## Ta2NbW (Fm-3m)
r2SCAN results
energy above the convex hull: 10 meV atom⁻¹
atomisation energy per atom: 7.63 eV/atom
DOS at E_F: 1.02 per eV per atom
unrenormalized Sommerfeld coefficient γ_0: 9.60 mJ/(mol K²)
density ρ: 15.28 g/cm³
energy of formation including the spin-orbit interaction: -0.045 eV/atom

## TbNiB4 (I4/mmm)
r2SCAN results
energy above the convex hull: 0.0 meV atom⁻¹
DOS at E_F: 0.28 per eV per atom
unrenormalized Sommerfeld coefficient γ_0: 3.96 mJ/(mol K²)
density ρ: 7.20 g/cm³

## Ba4YPu3O12 (Im-3m)
r2SCAN results
energy above the convex hull: 37 meV atom⁻¹
atomisation energy per atom: 6.12 eV/atom
DOS at E_F: 0.76 per eV per atom
unrenormalized Sommerfeld coefficient γ_0: 36.0 mJ/(mol K²)
density ρ: 7.78 g/cm³
energy of formation including the spin-orbit interaction: -3.355 eV/atom

## La8RhZn2 (C2/m)
r2SCAN results
energy above the convex hull: 39 meV atom⁻¹
atomisation energy per atom: 3.89 eV/atom
DOS at E_F: 0.88 per eV per atom
unrenormalized Sommerfeld coefficient γ_0: 22.8 mJ/(mol K²)
density ρ: 6.68 g/cm³

## Sc6Os7Al16 (Fm-3m)
r2SCAN results
energy above the convex hull: 3 meV atom⁻¹
atomisation energy per atom: 5.43 eV/atom
DOS at E_F: 0.44 per eV per atom
unrenormalized Sommerfeld coefficient γ_0: 30.2 mJ/(mol K²)
density ρ: 7.18 g/cm³
energy of formation including the spin-orbit interaction: -0.652 eV/atom

## Ag2Au6Zn3 (C2/m)
r2SCAN results
energy above the convex hull: 26 meV atom⁻¹
atomisation energy per atom: 2.93 eV/atom
DOS at E_F: 0.25 per eV per atom
unrenormalized Sommerfeld coefficient γ_0: 6.4 mJ/(mol K²)
density ρ: 14.56 g/cm³
energy of formation including the spin-orbit interaction: -0.144 eV/atom

## KSiF6 (R-3m)
r2SCAN results
energy above the convex hull: 69 meV atom⁻¹
atomisation energy per atom: 4.26 eV/atom
DOS at E_F: 0.61 per eV per atom
unrenormalized Sommerfeld coefficient γ_0: 11.52 mJ/(mol K²)
density ρ: 2.83 g/cm³

## RhPdSn (Pnma)
r2SCAN results
energy above the convex hull: 0.0 meV atom⁻¹
atomisation energy per atom: 4.73 eV/atom
DOS at E_F: 0.58 per eV per atom
unrenormalized Sommerfeld coefficient γ_0: 4.08 mJ/(mol K²)
density ρ: 11.19 g/cm³
energy of formation including the spin-orbit interaction: -0.458 eV/atom

## La2AlSn2 (C2/m)
r2SCAN results
energy above the convex hull: 26 meV atom⁻¹
atomisation energy per atom: 4.35 eV/atom
DOS at E_F: 0.28 per eV per atom
unrenormalized Sommerfeld coefficient γ_0: 3.35 mJ/(mol K²)
density ρ: 6.11 g/cm³
energy of formation including the spin-orbit interaction: -0.758 eV/atom

## ScMgAu2 (Fm-3m)
r2SCAN results
energy above the convex hull: 0.0 meV atom⁻¹
atomisation energy per atom: 3.93 eV/atom
DOS at E_F: 0.47 per eV per atom
unrenormalized Sommerfeld coefficient γ_0: 4.40 mJ/(mol K²)
density ρ: 10.47 g/cm³
energy of formation including the spin-orbit interaction: -0.804 eV/atom

## ScMgAg3 (Cmcm)
r2SCAN results
energy above the convex hull: 36 meV atom⁻¹
atomisation energy per atom: 3.09 eV/atom
DOS at E_F: 0.51 per eV per atom
unrenormalized Sommerfeld coefficient γ_0: 6.00 mJ/(mol K²)
density ρ: 7.09 g/cm³

## CaLaIrCu (Amm2)
r2SCAN results
energy above the convex hull: 4 meV atom⁻¹
atomisation energy per atom: 4.71 eV/atom
DOS at E_F: 0.52 per eV per atom
unrenormalized Sommerfeld coefficient γ_0: 4.96 mJ/(mol K²)
density ρ: 7.67 g/cm³
energy of formation including the spin-orbit interaction: -0.431 eV/atom

## Pd5Au4Zn (P4/mmm)
r2SCAN results
energy above the convex hull: 9 meV atom⁻¹
atomisation energy per atom: 3.78 eV/atom
DOS at E_F: 0.40 per eV per atom
unrenormalized Sommerfeld coefficient γ_0: 9.4 mJ/(mol K²)
density ρ: 14.63 g/cm³
energy of formation including the spin-orbit interaction: -0.224 eV/atom

## LaMg7 (P-6m2)
r2SCAN results
energy above the convex hull: 130 meV atom⁻¹
atomisation energy per atom: 1.96 eV/atom
DOS at E_F: 0.67 per eV per atom
unrenormalized Sommerfeld coefficient γ_0: 12.56 mJ/(mol K²)
density ρ: 2.51 g/cm³

## Y3Rh4As4 (Immm)
r2SCAN results
energy above the convex hull: 47 meV atom⁻¹
atomisation energy per atom: 5.29 eV/atom
DOS at E_F: 0.38 per eV per atom
unrenormalized Sommerfeld coefficient γ_0: 9.8 mJ/(mol K²)
density ρ: 8.26 g/cm³

## BaPtIn5 (P4/mmm)
r2SCAN results
energy above the convex hull: 106 meV atom⁻¹
atomisation energy per atom: 3.29 eV/atom
DOS at E_F: 0.35 per eV per atom
unrenormalized Sommerfeld coefficient γ_0: 5.74 mJ/(mol K²)
density ρ: 8.17 g/cm³
energy of formation including the spin-orbit interaction: -0.472 eV/atom